| Crystal | Symmetry | System | Method | Remark | Result |
|---|---|---|---|---|---|
| Hf₂NSc | P6₃/mmc, No. 194 | under biaxial strain of +3% in the (10-10) plane | DFT-r2SCAN | doubtful | energy relative to the unstrained structure 24.95 meV per atom |
| Ga₂La₃Pd₄ | C2/m, No. 12 | - | DFT-r2SCAN | - | small-sphere absorption in water over the 400–700 nm range 20 μm²/μm³; small-sphere absorption in water over the 700–1350 nm range 5.9 μm²/μm³ |